Calculated properties

Q: What does r²SCAN+rVV10 give for CaSO4·2H2O (space group C2/c)?
A: The formation energy is -1.74 eV/atom.
As measured, it has a formation enthalpy of -2021.1 kJ/mol for CaSO4(H2O)2, or -1.7456 eV/atom (gypsum, 298 K).

Q: What does r²SCAN+rVV10 shifted to the HSE06 gap give for CsLiThSe3 (space group Cmcm)?
A: The onset of direct absorption at 1 per μm is 3.44 eV, the calculated onset above band gap is 0.26 eV, the onset of direct absorption at 10 per μm is 3.68 eV, the direct absorption at 589 nm is 0.00 per μm and the efficiency of an ideal solar cell 0.5 μm thick by direct absorption is 1.5 %.

Task: estimate the DFT-r2SCAN result for AgNd₃SiS₇ (space group P6₃) (remark: 4f levels left out).
Answer: energy above hull 0.0 meV/atom and density 4.95 g/cm³

Q: What does DFT-r2SCAN give for a Ge dopant on a Si site neighboring a N monovacancy in beta-silicon nitride (space group P6₃/m)?
A: The metastable transition level above valence band (+3/+2) is -0.19 eV.

Q: What does DFT-r2SCAN give for Fe₂La₃Si₂N₃ (space group I4/mmm)?
A: The interband ε2 (0.5 eV) is 13, the interband ε2 (0.75 eV) is 7.1, the interband ε2 (1 eV) is 6.7, the interband ε2 (1.25 eV) is 7.7, the interband ε2 (1.5 eV) is 9.7 and the interband ε2 (2 eV) is 8.4.

Task: estimate the DFT-r2SCAN result for ThNi5 (space group P6/mmm).
Answer: density 10.60 g/cm³, energy above competing phases -55 meV/atom, cohesive energy 5.23 eV/atom and states at Fermi level 0.78 per eV per atom

Q: What does DFT-PBEsol give for tungsten disilicide (space group Fddd)?
A: The density of states within about 0.4 eV of the Fermi level is 0.314 states/eV per atom and the highest zone-centre vibration of the computed cell is 429.2 cm⁻¹.

Q: What does DFT-r2SCAN give for AuAg₃Y₄ (space group P4/mmm)?
A: The mean Bader charge (Y) is 1.63 e, the mean Bader charge (Ag) is -1.56 e and the mean Bader charge (Au) is -1.85 e.

Task: estimate the r²SCAN+rVV10 result for AgCsTe₃ (space group C2/c).
Answer: energy above hull 40 meV/atom, cohesive energy 2.76 eV/atom, density 5.53 g/cm³ and formation energy with spin-orbit coupling -0.469 eV/atom

Q: What does PET-MAD-S 1.6 (machine-learned potential) give for AcSBr (space group P4/nmm) (+1.2% uniaxial strain along [001])?
A: The volume is 31.6 Å³/atom.

Task: estimate the DFT-PBEsol result for Ga3AlN4 (space group R3m) (-1.6% uniaxial strain along [11-20]).
Answer: calculated band gap 2.06 eV
In experiments on Al0.25Ga0.75N (alloy, amorphous), the optical gap is 4.1 eV (film, from transmission cutoff near 300 nm, UV-visible transmission).

Task: estimate the DFT-r2SCAN result for the (100) surface of ordered Mg₀.₇₅Cd₀.₂₅S (space group Pmn2₁).
Answer: surface energy 0.60 J/m2

Task: estimate the Boltzmann equation in the hybrid HSE06 result for boron trioxide-II (temperature: 300).
Answer: mean lattice thermal conductivity at 300 K by the Boltzmann equation in HSE06 120.37 W/(m K), lattice thermal conductivity in its worst direction at 300 K by the Boltzmann equation in HSE06 108.46 W/(m K), ratio of the best direction's lattice thermal conductivity to the worst's at 300 K by the Boltzmann equation in HSE06 1.17, mean width of the phonons, as a share of their frequency, at 300 K by the Boltzmann equation in HSE06 0.32 % and share of the lattice thermal conductivity that is tunnelling between modes at 300 K by the Boltzmann equation in HSE06 0.29 %
As measured, B2O3 (amorphous) has a thermal conductivity of 0.58 W/(m K) (300 K).

Q: What does r²SCAN+rVV10 give for La₂CaTe₄ (space group I4̄2d)?
A: The mean electron effective mass is 0.60 m_e.

Task: estimate the optB88-vdW result for MoTaSnSe6 (space group P3m1).
Answer: density of states within about 0.2 eV of the Fermi level 0.468 states/eV per atom

Task: estimate the DFT-r2SCAN result for the interface between Ta₃Fe and a-Al₂O₃ (remark: a learned potential made the glass).
Answer: work function of the parted electrode 3.965 eV and unrelaxed work of separation 2.827 J/m²

Task: estimate the DFT-r2SCAN result for AgNa₃O₂ (space group Ibam).
Answer: shear modulus 31.5 GPa, Young's modulus 80.0 GPa, Poisson ratio 0.27, density 4.00 g/cm³, hydrostatic bulk modulus 58.3 GPa and universal anisotropy index 0.12

Task: estimate the r²SCAN+rVV10 result for Ag₂CeRb₂Se₄ (space group C2/m).
Answer: elastic constant (C46) 2.0 GPa

Q: What does DFT-r2SCAN give for AmCs₄O₄ (space group C2/m)?
A: The site moments (Am) is 4.62 μB.

Task: estimate the DFT-r2SCAN result for Au₆BaSi₂ (space group P4/mmm).
Answer: unscreened plasma energy of free electrons 4.89 eV, least unscreened plasma energy over polarisations 4.34 eV, lowest plasmon 18.46 eV, sunlight absorbed by an opaque piece 44 %, daylight through a 10 nm film 34 % and width of hyperbolic range 0.00 eV

Q: What does DFT-r2SCAN give for NiTi₆P₂ (space group P6̄2m)?
A: The shear modulus is 92.5 GPa, the Young's modulus is 233 GPa, the Poisson ratio is 0.26, the density is 5.11 g/cm³, the hydrostatic bulk modulus is 159 GPa and the universal anisotropy index is 0.18.

Q: What does DFT-r2SCAN give for spinel magnesium chromite?
A: The net magnetic moment is 0.00 μB/atom.

Task: estimate the DFT-r2SCAN result for SrLiNaSiO₄ (space group I4̄) (-1% biaxial strain in the (001) plane).
Answer: lowest optical phonon at the zone centre (negative if imaginary) 150.5 cm⁻¹, mean electronic relative permittivity 2.813, long-wavelength refractive index (mean over directions) 1.677 and birefringence (extraordinary less ordinary index) 0.022

Task: estimate the DFT-r2SCAN result for MoTa₂ (space group I4/mmm).
Answer: interband ε2 (3 eV) 22 and interband ε2 (5 eV) 17

Task: estimate the r²SCAN with HSE06 band edges result for a Zn dopant on an In site in InPS₄ (space group I4̄).
Answer: zero phonon line (electron capture at charge 0) 2.75 eV, relaxation energy (electron capture at charge 0) 0.75 eV, mean phonon energy (electron capture at charge 0) 34 meV, lower bound on the Huang Rhys factor (electron capture at charge 0) 22.2, classical barrier to nonradiative capture (electron capture at charge 0) 1.34 eV and emission peak if radiative (electron capture at charge 0) 2.00 eV

Q: What does DFT-r2SCAN give for Ti₂GaNi₄Li₅O₁₂ (space group C2)?
A: The largest atomic moment is 1.60 μB, the magnetisation is 0.00 T and the lead of parallel spins over the best other order is -67 meV per magnetic atom.

Q: What does DFT-PBEsol give for GaSc₅N₆ (space group P2/m)?
A: The bulk modulus is 212 GPa.

Q: What does DFT-r2SCAN give for SnInAg (space group Ima2)?
A: The unscreened plasma energy of free electrons is 7.02 eV, the least unscreened plasma energy over polarisations is 6.80 eV, the lowest plasmon is 12.22 eV, the plasmonic quality −ε1/ε2 at 633 nm is 1.1, the sunlight absorbed by an opaque piece is 19 % and the daylight through a 10 nm film is 16 %.

Task: estimate the r²SCAN+rVV10 result for BaAu2Bi2 (space group P4/nmm).
Answer: volume 28.6 Å³/atom

Task: estimate the isotropic Eliashberg theory in PBEsol result for Nb₂Zr₂C₃ (space group C2/m).
Answer: superconducting temperature by isotropic Eliashberg theory 0.0 K

Q: What does DFT-r2SCAN give for Pt₄Ni₃Ta (space group I4/mmm)?
A: The resistivity times mean free path along worst axis is 26.2 ×10⁻¹⁶ Ω m².

Task: estimate the DFT-r2SCAN result for Ba4Y2Cu6O13 (space group Fmmm).
Answer: energy above hull 7 meV/atom, cohesive energy 5.16 eV/atom and density 6.21 g/cm³